{"compound": "Os2 Ta1 Zr1", "space_group": "Pm-3m, No. 221", "method": "r2SCAN", "cell volume [Å³]": 266.9, "number of atoms in the cell": 16}